HSE06 run on cubic ordered Mg₀.₁₂₅Zn₀.₈₇₅Se [F-43m], Mg 2p3/2 core level finished: core-level binding energy referenced to the VBM = 48.97 eV
r2SCAN+rVV10 run on tetragonal ordered Sr₀.₂₅Ca₀.₇₅Se [P4/mmm], calculated at 300 K finished: lattice thermal conductivity along the a axis within a single 100 nm grain = 7.3 W/mK, κL along b in a single 100 nm grain = 7.3 W/mK, c-axis lattice thermal conductivity of a single 100 nm grain = 4.5 W/mK
TM run on rhombohedral WRu₃Ge₄ [R3] finished: density of states N(E) averaged over approximately EF ± 0.4 eV = 0.609 states/eV per atom
r2SCAN run on hexagonal Er₃CuSiS₇ [P6₃] (remark: 4f levels left out) finished: distance to the convex hull = 0.0 meV/atom, mass density = 5.77 g cm⁻³ [observed: density = 5.785 g/cm³ (hexagonal, calculated from X-ray cell)]
r2SCAN run on cubic Ca₄Al₆O₁₂Te [I-43m], neutral v_O, O-rich regime finished: formation energy before relaxation = 6.92 eV, variation of the total magnetic moment = 0.0 Bohr magnetons
r2SCAN with HSE06 band edges run on high-pressure clinoenstatite (magnesium metasilicate) [C2/c], N_O, 8f (0.15, 0.44, 0.58) (remark: further charges may be stable) finished: unpaired-spin count for q = 0 = 1, unpaired-spin count for q = -1 = 0.00
r2SCAN+U run on SrFe(PO4)2 [P-1] finished: electron effective mass me* at 6° to [111] = 4.8 m_e, electron effective mass at 23° from the a axis = 18 m_e
r2SCAN+U run on orthorhombic perovskite NaCoF₃ finished: hole eff. mass (c direction) = 4.0 m_e, hole effective mass along the a axis = 4.0 m_e, hole effective mass along b = 30 m_e